[an estimate of the branch point (r²SCAN+rVV10)] ordered HgIn0.25Ga1.75O4 [R-3m, #166]: height of the branch point above the valence-band top = 2.49 eV